Simulation summary

* ZnMnSnO4 (P4_122, No. 91), at 300 K: r²SCAN+U κ_L,a 6.1 W/(m K), lattice thermal conductivity along the b axis 6.1 W/(m K), κ_ph ∥ c 6.8 W/(m K)
* Sr7Zr(BO3)6 (R-3), Al on Zr's site, in the growth that favours it most: r²SCAN with HSE06 band edges (remark: further charges may be stable) formation energy at the VBM for charge state 0 0.77 eV, formation energy at the VBM for charge state -1 2.47 eV
* NaTaN2 (R-3m): DFT-r2SCAN modulus of rigidity 107 GPa, E 258 GPa, Poisson's ratio σ 0.21, density 8.10 g/cc, bulk modulus under hydrostatic loading 136 GPa, A^U 1.8
* Rb2HfGe3O9 (P6_3/m, No. 176): DFT-r2SCAN energy above hull (E_hull) 0.0 meV atom⁻¹, crystal binding energy relative to isolated atoms 5.34 eV atom⁻¹, density 4.96 g/cc, formation energy E_f calculated with spin–orbit coupling (SOC) -2.331 eV atom⁻¹
* Cd4OS3 (Pmn2_1, No. 31), indium substituting for cadmium (In_Cd), site 2a at 0 0.82 0.45: DFT-HSE06 (1+/0) charge transition level above the VBM 1.75 eV, (1+/0) charge transition level below the CBM 0.02 eV
* Sc2SiTe5 (P-31m): r²SCAN+rVV10 density 5.16 g/cc, energy relative to the most stable decomposition products 61 meV atom⁻¹, crystal binding energy relative to isolated atoms 4.11 eV atom⁻¹, Fermi-level density of states 0.27 per eV per atom
* TlSeO4 (R-3, No. 148): r²SCAN + SOC valence-band spin splitting Δ_v 0.00 meV, VB spin-splitting coefficient α 0.00 eV Å, spin splitting Δ_CB 0.00 meV, k-linear conduction-band spin-splitting coefficient 0.00 eV Å
* 16H polytype of CdI2 (P6_3mc, No. 186), two-dimensional structure, 3 layers: HSE06+D3 cleavage energy 0.14 J/m²
* YBa2Ag3O6 (P4/mmm, No. 123), at 12 GPa: DFT-r2SCAN a 3.976 Å, lattice parameter c 11.64 Å, density 7.070 g/cc, mean nearest-neighbor separation 2.160 Å, shortest Ag–neighbor distance in the first coordination shell 1.962 Å, largest Ag–ligand distance in the first coordination shell 1.991 Å
* Ag2WO4 (Pnnm, No. 58): DFT-r2SCAN theoretical E_P at the smallest direct gap 0.00 eV
* HfIr2 (I4_1/amd, No. 141): DFT-r2SCAN volume-specific absorption cross-section σ_abs/V of a small sphere in H₂O (400–700 nm) 9.4 μm²/μm³, volume-specific absorption cross-section σ_abs/V of a small sphere in H₂O (700–1350 nm) 5.7 μm²/μm³
* CuPdF4 (Pnc2): r²SCAN+U energy above hull (E_hull) 45 meV atom⁻¹, density 5.45 g/cc
* Ru2TiNiAl4 (P4mm): AM05 density of states within about 0.2 eV of the Fermi energy 0.659 states/eV per atom
* HfTi4Ru (C2/m, No. 12): DFT-r2SCAN stiffness matrix element C46 -0.1 GPa
* Mg2In2Se4S (P-3m1, No. 164), at 300 K: r²SCAN+rVV10 median v_g of heat-carrying phonons along the κ_max direction 1.5 km s⁻¹, median relaxation time of heat-carrying phonons along the highest-κ direction 13 ps
* Sc3Bi2Se (C2/m, No. 12): r²SCAN+rVV10 plasma frequency 3.25 eV, root-mean-square Fermi velocity 4.89 ×10⁵ m/s, bulk resistivity × electron mean free path 23.2 ×10⁻¹⁶ Ω m², minimum unscreened plasma frequency 3.01 eV, largest intraband plasma frequency 3.38 eV, ρλ along the most favorable axis 21.5 ×10⁻¹⁶ Ω m²